We ran r2SCAN+U on Cs2NiO4Tl (space group Cmc21, No. 36) and found that its volume of the conventional unit cell (32 atoms) is 677.4 Å³.